trigonal NbWS3Te (P3m1, No. 156); rVV10; lowest optical-branch frequency at the BZ center (negative for an imaginary mode) 24.74 cm⁻¹